Simulation summary

compound, symmetry, case, method, result, expt.
mercury telluride, No. 62, -, r2SCAN+D4, calculated least direct gap 1.11 eV, HgTe (F-43m): band gap = 0.0 eV (300 K)
Cu₂Ge, No. 129, on the lattice of Cu2Sb, DFT (PBE), density of states within about 0.2 eV of the Fermi level 0.414 states/eV per atom, -
Bi3ScO6, R-3, -, DFT (r2SCAN), calculated band gap 2.80 eV, -
LaNbO₆Ti, No. 33, -, r2SCANh, calculated least direct gap 4.24 eV; density 5.54 g/cm³, -
thorium disilicide, No. 191, -, r2SCAN+rVV10, magnetic moment 0.00 μB/atom, -
rutile titanium dioxide, No. 136, "substitutional chlorine on the oxygen site (Cl_O), 1 in 16", DFT (PBEsol), substitution energy 3.06 eV, -
KO₂Pt, No. 10, -, r2SCAN+rVV10, volume 14.1 Å³/atom, -
Pb2TiMnO6, P4/mmm, -, MACE-MPA-0 (machine-learned potential), volume 12.3 Å³/atom, -
PtSiY, No. 62, -, r2SCAN+rVV10, volume 18.5 Å³/atom, -
beryllium perrhenate, No. 164, -, r2SCAN+rVV10, density 5.67 g/cm³; energy above competing phases 35 meV/atom; cohesive energy 5.74 eV/atom, -
C₂SiZr, No. 160, at 5 GPa, DFT (PBEsol), volume 12.8 Å³/atom, -
SrCaOI2, C2/m, -, r2SCAN+rVV10, formation energy -2.40 eV/atom, -